DFT results

According to HISS, Ba3Sr3Bi2SbCl3 (Cm) has a cell volume V (24 atoms) of 927.4 Å³.
At the PBEsol level, CaLa3Te4 (Cmmm) shows a cell volume V of 515.5 Å³, a number of formula units Z of 2 and a volume per atom of 32.22 Å³.
At the OFR2 level, W₄V₅ (P3̄m1, No. 164) shows a cell volume V of 127.7 Å³ and a number of formula units Z of 1.
At the r2SCAN level, KNO₃ (R3m, No. 160) shows a cell volume V (hexagonal axes, Z = 3) of 223.9 Å³.
According to r2SCAN, RuGaO₃ (P2₁/c, No. 14) has a cell volume V (Z = 16) of 806.4 Å³.
At the PBEsol level, NiPt₆ReMn (Fmm2, No. 42) (remark: doubtful) shows a cell volume V of 509.0 Å³, a number of formula units Z of 4 and a volume per atom of 14.14 Å³.
According to r2SCAN, Bi₁₃O₂₀ (P23, No. 195) has a cell volume V (66 atoms) of 1100 Å³.
According to PET-OMat-S (machine-learned potential), AgAuS₄ (P2/c, No. 13) has a cell volume V of 260.0 Å³ and a number of atoms in the cell of 12.
At the MACE-MPA-0 (machine-learned potential) level, InAu₂ (P6₃/mmc, No. 194) shows a cell volume V of 118.9 Å³ and a number of atoms in the cell of 6.
According to HSE06+D3, O (Cmcm, No. 63) has a cell volume V (8 atoms) of 98.81 Å³.
According to r2SCAN, Cm₄Rh₃Cu (Pmm2, No. 25) has a cell volume V of 174.4 Å³ and a number of atoms in the cell of 8.
According to PBEsol, TiCaO₃ (P4mm, No. 99) (remark: doubtful: it relaxed to a cell whose proportions differ from the given one's by over 8%) has a cell volume V of 58.32 Å³ and a number of formula units Z of 1.
At the r²SCAN+rVV10 level, K₄H₇B (R3m, No. 160) shows a cell volume V (hexagonal axes) of 622.8 Å³ and a number of atoms in the cell of 36.
According to r2SCAN, Al₁₂CaO₁₉ (P6₃/mmc, No. 194) has a cell volume V (64 atoms) of 584.3 Å³ and a volume per atom of 9.130 Å³.
At the PBEsol level, AlV₂ (I4/mmm, No. 139) shows a cell volume V (Z = 2) of 82.97 Å³ and a volume per atom of 13.83 Å³.
According to PET-OMAD-S (machine-learned potential), half-Heusler MgLiP has a cell volume V (Z = 4) of 212.6 Å³.
According to PET-MAD-S 1.6 (machine-learned potential), Rb2CdICl3 (Immm) has a cell volume V (Z = 2) of 508.7 Å³.
According to r²SCAN+rVV10, TaRuCo (P63/mmc) has a cell volume V (6 atoms) of 80.96 Å³.
According to optPBE-vdW, Zr4V4SnGe3 (I4mm) has a cell volume V of 427.3 Å³ and a number of atoms in the cell of 24.
At the PBE level, Ti₉ZrGe₆ (Amm2, No. 38) shows a cell volume V of 535.4 Å³, a number of atoms in the cell of 32 and a volume per atom of 16.73 Å³.
According to PET-OMat-S+D3(BJ) (machine-learned potential), SnGeO4 (Cmmm) has a cell volume V (12 atoms) of 131.8 Å³.
According to SevenNet-l3i5 (machine-learned potential), ZnMgTe₂ (Cmmm, No. 65) has a cell volume V of 539.6 Å³, a number of formula units Z of 4 and a volume per atom of 33.73 Å³.
At the PBEsol level, B20 MnSi (P2₁3, No. 198) shows a cell volume V of 89.30 Å³ and a number of formula units Z of 4.
At the PET-OMat-S (machine-learned potential) level, Ga₃AsP₂ (Cc, No. 9) shows a cell volume V of 522.8 Å³ and a number of atoms in the cell of 24.
According to r2SCAN, RhLiSe₂ (R3m, No. 160) has a cell volume V (hexagonal axes) of 237.7 Å³ and a number of formula units Z of 3.
At the SevenNet-0+D3(BJ) (machine-learned potential) level, antimonselite (Sb₂Se₃) shows a cell volume V (Z = 4) of 521.3 Å³.
According to optPBE-vdW, TaAu3Al2 (P4/mmm) has a cell volume V (Z = 1) of 102.0 Å³ and a volume per atom of 16.99 Å³.
According to PET-MAD-S 1.6 (machine-learned potential), Nb5Pb (Cmmm) has a cell volume V (12 atoms) of 227.9 Å³.
According to r2SCAN, SnRu₆Sc₅ (Cmmm, No. 65) has a cell volume V of 390.5 Å³ and a number of atoms in the cell of 24.
At the PET-OMAD-S (machine-learned potential) level, Co₂NiSi₃ (P4/mmm, No. 123) shows a cell volume V of 63.47 Å³ and a number of formula units Z of 1.
According to PET-OMAD-S (machine-learned potential), Pb₂CGe (P3m1, No. 156) has a cell volume V (Z = 1) of 98.38 Å³ and a volume per atom of 24.60 Å³.
According to r2SCAN, Mg2Be4CO4 (I4/mmm) has a cell volume V of 179.7 Å³ and a number of formula units Z of 2.